Calculated properties

crystal & space group & case & method & result \\
\hline
Tl$_{2}$TiSi$_{3}$O$_{9}$ & P6$_{3}$/m, No. 176 & - & r2SCAN meta-GGA & computed minimum direct energy gap 3.36 eV; computed electronic band gap E$_{g}$ with SOC included 3.27 eV \\
YMgInS$_{4}$ & Imma, No. 74 & Sn-for-In substitution & r2SCAN with HSE06 band edges & E(0/+1) - E$_{VBM}$ 1.70 eV; E$_{CBM}$ - E(0/+1) 0.02 eV \\
K2Sn(SH)6 & R-3 & - & r2SCAN+rVV10 & shortest H–S distance 1.35 Å; shortest Sn–S distance 2.55 Å; shortest K–S distance 3.24 Å \\
Au$_{2}$AgIn & P4/mmm, No. 123 & - & SCAN+rVV10 & V/N 17.8 Å^3/atom \\
Y$_{2}$Rh$_{5}$P$_{2}$ & P4/mmm, No. 123 & - & r2SCAN meta-GGA & ΔH$_{f}$ -1.08 eV/atom \\
MgAl$_{2}$Si$_{6}$O$_{16}$ & P1, No. 1 & - & r2SCAN shifted to the HSE06 gap & principal refractive index at 589 nm (35° from a) 1.50; n(589 nm) at 23° from the b axis 1.51; principal refractive index at 589 nm (axis inclined 37° to c) 1.51 \\
Sc3Pd3Ge2Si & P-62m & - & r2SCAN meta-GGA & zz component of the Si electric-field-gradient tensor in its principal axis system -0.93 ×10²¹ V/m²; asymmetry parameter η of the Si EFG tensor 0.00 \\
chromic fluoride & Pnma, No. 62 & - & r2SCAN+U & b-axis hole effective mass 6.5 m₀; hole effective mass along the a axis 13 m₀; c-axis hole effective mass 15 m₀ \\